r²SCAN gives LiZrIrGe in F-43m an energy separation ΔE to the next valence band of 0.00 eV.